Calculated properties

Al3P2As in Cm; PBEsol; volume of the unit cell (24 atoms): 510.0 Å³
cubic perovskite RbMgF3 in Pm-3m; r²SCAN; volume of the conventional unit cell (5 atoms): 66.90 Å³
SrSi in Cmcm; LDA; volume of the unit cell: 208.5 Å³; number of formula units Z: 4
DyY2In3O9 in P6_3cm; HSE06; unit-cell volume: 417.9 Å³; number of formula units Z: 2
CsCo2F7 in P4/mbm; r²SCAN; cell volume V: 295.4 Å³; number of atoms in the cell: 20; volume per atom: 14.77 Å³
anticotunnite Cs2Se; r2SCAN+rVV10; unit-cell volume (Z = 4): 513.0 Å³; volume per atom: 42.75 Å³
Sr3Ti4P2O6 in P4/mbm; r²SCAN; cell volume V (30 atoms): 426.9 Å³
rocksalt LuSe; PBE; conventional cell volume (8 atoms): 179.3 Å³
YMnBr in P-3m1; r2SCAN+rVV10; cell volume (Z = 2): 150.3 Å³
Zr2GaN in R-3m; OFR2; unit-cell volume (hexagonal axes): 189.9 Å³; number of formula units Z: 3
AuAg2In in I-4m2; BEEF-vdW; unit cell volume: 157.7 Å³; number of atoms in the cell: 8
Ag2CuGeS4 in I-4; HSE12s; conventional cell volume: 337.0 Å³; number of formula units Z: 2; volume per atom: 21.06 Å³
PtNiSi in F-43m; r²SCAN; conventional cell volume (12 atoms): 172.4 Å³
InGa3Te4 in P3m1; PBE+D3(BJ); cell volume V: 249.8 Å³; number of formula units Z: 1
AgBC4N4 in P-43m; B1WC; volume of the conventional unit cell (10 atoms): 186.2 Å³; volume per atom: 18.62 Å³
BaCaCd2O4 in P4/mmm; MACE-MPA-0 (machine-learned potential); conventional cell volume: 132.4 Å³; number of atoms in the cell: 8
Sr2LaAgF8 in I4/mmm; PET-MAD-S 1.6 (machine-learned potential); unit cell volume: 383.9 Å³; number of atoms in the cell: 24; volume per atom: 16.00 Å³
HfTaSi in P4/nmm; SCAN+rVV10; unit cell volume: 104.1 Å³; number of atoms in the cell: 6; volume per atom: 17.35 Å³
CsBSe2 in C2/c; r2SCAN+rVV10; cell volume: 456.0 Å³; number of atoms in the cell: 16; volume per atom: 28.50 Å³
RuCuAl4 in I422; PET-OMat-S (machine-learned potential); volume of the conventional unit cell: 188.2 Å³; number of formula units Z: 2; volume per atom: 15.69 Å³
Ba3CeSe7 in Imm2; r2SCAN+rVV10; unit cell volume (22 atoms): 680.9 Å³
Nb4Co3Ni3Cu2 in Pm; PET-OMat-S (machine-learned potential); unit-cell volume (Z = 1): 157.2 Å³; volume per atom: 13.10 Å³
VWRhAg in Pmmm; LDA; unit cell volume (4 atoms): 56.53 Å³
K3Sn3BiAs2 in Cmc2_1; r²SCAN; unit cell volume (36 atoms): 1220 Å³; volume per atom: 33.90 Å³
Cd3HgS2Se2 in R3m; r2SCAN+D3(BJ)-ATM; unit cell volume (hexagonal axes): 645.8 Å³; number of formula units Z: 3; volume per atom: 26.91 Å³
RuNiCo in Imm2; PBE; unit cell volume: 70.08 Å³; number of formula units Z: 2
Ta4W4Mo3 in C2/m; r2SCAN+rVV10; unit cell volume (22 atoms): 359.1 Å³; volume per atom: 16.32 Å³
Li2BiSbO4 in P2/m; r2SCAN+D3(BJ); unit cell volume: 102.2 Å³; number of formula units Z: 1; volume per atom: 12.77 Å³
Sc2Hf4Si3 in I4/mcm; r²SCAN; volume of the unit cell: 685.1 Å³; number of atoms in the cell: 36
TlZnCl3 in Cmcm; r²SCAN; unit cell volume (20 atoms): 477.6 Å³
Ca6V2N6H in R-3; r²SCAN; unit cell volume (hexagonal axes): 662.0 Å³; number of formula units Z: 3; volume per atom: 14.71 Å³
β-LiAl; HSE06; cell volume (16 atoms): 253.9 Å³